Calculated properties

With DFT-r2SCAN, we obtain for the Sr-Y-Mg compound SrY$_{4}$Mg$_{5}$ (P4/mmm) a states at the Fermi level per eV per atom of its element (Sr 4d) of 0.93 and a states at the Fermi level per eV per atom of its element (Y 4d) of 1.28.